DFT results

r2SCAN with HSE06 band edges predicts that Sn on In's site in AgInS2 (space group R-3m) (in the growth that favours it most) (remark: further charges may be stable) has a formation energy for EF in the middle of the band gap of -0.14 eV.
r2SCAN with HSE06 band edges gives Si substituting for Ga (Si_Ga) in perovskite YGaO3 (space group Pnma) (in the growth regime where the defect forms most readily) a formation energy for EF in the middle of the band gap of 0.38 eV.
r2SCAN with HSE06 band edges predicts that N substituting for O (N_O) in CaTi2O5 (space group Pbam) (4h site at (0.16, 0.07, 0.5), under the most favorable growth conditions for the defect) (remark: further charges may be stable) has a formation energy for EF in the middle of the band gap of 2.03 eV.
r2SCAN+rVV10 with HSE06 band edges gives S on As's site in orthorhombic SiAs2 (space group Pbam) (site 4h at 0.05 0.89 0.5, in the growth that favours it most) (remark: further charges may be stable) a formation energy for EF in the middle of the band gap of 1.06 eV.